r2SCAN+rVV10 predicts that (NH<sub>4</sub>)<sub>2</sub>SO<sub>4</sub> (Pnma, No. 62) has a number of 2p electrons per nitrogen atom in filled states of 4.2, a centre of gravity of the occupied N 2p states with respect to the top of the valence band of -6.88 eV, a number of 1s electrons per hydrogen atom in filled states of 0.5, a centre of gravity of the occupied H 1s states with respect to the top of the valence band of -7.06 eV, a number of 3p electrons per sulfur atom in filled states of 1.2 and a centre of gravity of the occupied S 3p states with respect to the top of the valence band of -5.47 eV.

r2SCAN+U+rVV10 gives Sn<sub>2</sub>MoF<sub>8</sub> (P-1, No. 2) a number of 2p electrons per fluorine atom in filled states of 5.6 and a centre of gravity of the occupied F 2p states with respect to the top of the valence band of -4.37 eV.

DFT (r2SCAN) predicts that SrPdAgGe<sub>2</sub> (I-4m2, No. 119) has a number of 4d electrons per palladium atom in filled states of 9.4, an occupied Pd 4d band centre relative to E<sub>F</sub> of -3.05 eV, a number of 4d electrons per silver atom in filled states of 9.8, an occupied Ag 4d band centre relative to E<sub>F</sub> of -5.33 eV, a number of 4s electrons per germanium atom in filled states of 1.5 and an occupied Ge 4s band centre relative to E<sub>F</sub> of -8.68 eV.

DFT (r2SCAN) gives LaAu<sub>2</sub>InAl (P4/nmm, No. 129) a number of 5d electrons per lanthanum atom in filled states of 2.1, an occupied La 5d band centre relative to E<sub>F</sub> of -2.29 eV, a number of 4f electrons per lanthanum atom in filled states of 0.1, an occupied La 4f band centre relative to E<sub>F</sub> of -1.89 eV, a number of 5d electrons per gold atom in filled states of 9.6 and an occupied Au 5d band centre relative to E<sub>F</sub> of -5.14 eV.

DFT (r2SCAN) predicts that Ca<sub>2</sub>RhN<sub>2</sub> (C2/m, No. 12) has a number of 4d electrons per rhodium atom in filled states of 7.8, an occupied Rh 4d band centre relative to E<sub>F</sub> of -3.17 eV, a number of 2p electrons per nitrogen atom in filled states of 4.4 and an occupied N 2p band centre relative to E<sub>F</sub> of -3.22 eV.

r2SCAN+rVV10 predicts that C28H22CuF12N8OP2 (C2) has a number of 2p electrons per oxygen atom in filled states of 5.1, a centre of gravity of the occupied O 2p states with respect to the top of the valence band of -4.87 eV, a number of 2p electrons per nitrogen atom in filled states of 3.3, a centre of gravity of the occupied N 2p states with respect to the top of the valence band of -4.51 eV, a number of 1s electrons per hydrogen atom in filled states of 0.6 and a centre of gravity of the occupied H 1s states with respect to the top of the valence band of -6.25 eV.